We ran r²SCAN with HSE06 band edges on selenium on the gallium site in chalcopyrite copper gallium selenide in I-42d (Δμ at the growth limit of lowest defect ΔH_f) and found that its formation energy at the VBM for charge state +1 is 1.12 eV, its formation energy at the VBM for charge state 0 is 1.59 eV, its formation energy at the VBM for charge state -1 is 2.44 eV, its formation energy at the VBM for charge state -2 is 4.06 eV and its formation energy at the VBM for charge state -3 is 5.51 eV. We ran r²SCAN+rVV10 with HSE06 band edges on an antimony monovacancy in orthorhombic InSbS3 in Pnma (Δμ at the growth limit of lowest defect ΔH_f) (remark: further charges may be stable) and found that its formation energy at the VBM for charge state +3 is -0.45 eV, its formation energy at the VBM for charge state +1 is 0.47 eV, its formation energy at the VBM for charge state 0 is 2.01 eV, its formation energy at the VBM for charge state -1 is 2.59 eV, its formation energy at the VBM for charge state -2 is 4.10 eV and its formation energy at the VBM for charge state -3 is 4.91 eV. We ran r²SCAN with HSE06 band edges on selenium on the oxygen site in baddeleyite (zirconium oxide) (4e position (0.43, 0.17, 0.66), grown under conditions most conducive to this defect) (remark: further charges may be stable) and found that its formation energy at the VBM for charge state -2 is 13.39 eV. When Br on Te's site in InTe in R-3m (in the growth that favours it most) is calculated with r²SCAN+rVV10 with HSE06 band edges, the formation energy at the VBM for charge state +1 is 0.37 eV, the formation energy at the VBM for charge state -1 is 1.90 eV, the formation energy at the VBM for charge state -2 is 3.10 eV and the formation energy at the VBM for charge state -3 is 4.24 eV. We ran r²SCAN with HSE06 band edges on fluorine on the oxygen site in monoclinic SbO2F in Cc (lattice site 4a (0.07 0.08 0.75), host decomposition products as atomic reservoirs) (remark: further charges may be stable) and found that its formation energy at the VBM for charge state +1 is -2.21 eV and its formation energy at the VBM for charge state -1 is 4.85 eV. When a nitrogen self-interstitial in monoclinic Ga3ScN4 in Cm (Δμ at the growth limit of lowest defect ΔH_f) is calculated with r²SCAN with HSE06 band edges, the formation energy at the VBM for charge state +3 is 1.52 eV, the formation energy at the VBM for charge state +1 is 2.75 eV, the formation energy at the VBM for charge state 0 is 4.14 eV and the formation energy at the VBM for charge state -1 is 6.28 eV. We ran r²SCAN with HSE06 band edges on lithium on the zinc site in tetragonal Zn4CdO5 in I-4m2 (4e position (0, 0, 0.2), grown under conditions most conducive to this defect) (remark: further charges may be stable) and found that its formation energy at the VBM for charge state +1 is 1.94 eV, its formation energy at the VBM for charge state 0 is 1.72 eV and its formation energy at the VBM for charge state -1 is 2.04 eV. When K on Ba's site in BaIn2O4 in P21/c (site 4e at 0.08 0.24 0.44, in the growth that favours it most) is calculated with r²SCAN with HSE06 band edges, the formation energy at the VBM for charge state +1 is 1.68 eV, the formation energy at the VBM for charge state 0 is 1.76 eV and the formation energy at the VBM for charge state -1 is 2.48 eV. When tin on the arsenic site in monoclinic arsenic(III) telluride (4i site at (0.29, 0, 0.86), under the growth conditions most favorable for the defect) is calculated with r²SCAN+rVV10 with HSE06 band edges, the formation energy at the VBM for charge state +1 is -0.01 eV, the formation energy at the VBM for charge state 0 is 0.38 eV and the formation energy at the VBM for charge state -1 is 0.84 eV. When a magnesium monovacancy in tetragonal TiMg3SrN4 in I41/a (16f site at (0.02, 0.41, 0.56), most favorable growth conditions for the defect) is calculated with r²SCAN with HSE06 band edges, the formation energy at the VBM for charge state +3 is 2.16 eV, the formation energy at the VBM for charge state -1 is 5.75 eV and the formation energy at the VBM for charge state -2 is 6.84 eV. When a hydrogen interstitial in monoclinic MgCu2SiSe3S in Cm (Δμ at the growth limit of lowest defect ΔH_f) is calculated with r²SCAN with HSE06 band edges, the formation energy at the VBM for charge state +1 is 0.99 eV and the formation energy at the VBM for charge state -1 is 2.85 eV. When aluminum on the hafnium site in triclinic ZrHf3O8 in P1 (Wyckoff position 1a at (0, 0, 0), chemical potentials most favourable to the defect) is calculated with r²SCAN with HSE06 band edges (remark: further charges may be stable), the formation energy at the VBM for charge state +1 is 1.68 eV, the formation energy at the VBM for charge state 0 is 2.81 eV and the formation energy at the VBM for charge state -1 is 3.87 eV. We ran r²SCAN with HSE06 band edges on carbon on the nitrogen site in orthorhombic AlGaN2 in Pmc21 (Wyckoff position 2a at (0, 0.17, 0.39), chemical potentials most favourable to the defect) and found that its formation energy at the VBM for charge state 0 is 3.17 eV and its formation energy at the VBM for charge state -1 is 4.66 eV. We ran r²SCAN with HSE06 band edges on nitrogen on the oxygen site in monoclinic Rb2Bi2Se3O9F2 in Cm (Wyckoff position 2a at (0.94, 0, 0.42), chemical potentials most favourable to the defect) and found that its formation energy at the VBM for charge state 0 is 3.98 eV and its formation energy at the VBM for charge state -1 is 5.48 eV. We ran r²SCAN with HSE06 band edges on Mg on Sc's site in Sc11Nb3O24 in P1 (site 1a at 0.02 0.8 0.68, in the growth that favours it most) (remark: further charges may be stable) and found that its formation energy at the VBM for charge state +2 is 0.12 eV, its formation energy at the VBM for charge state 0 is 1.70 eV and its formation energy at the VBM for charge state -1 is 2.63 eV. We ran r²SCAN with HSE06 band edges on iodine on the oxygen site in tetragonal Bi2DyO4I in P4/mmm (Δμ at the growth limit of lowest defect ΔH_f) and found that its formation energy at the VBM for charge state +1 is 3.54 eV and its formation energy at the VBM for charge state 0 is 5.71 eV.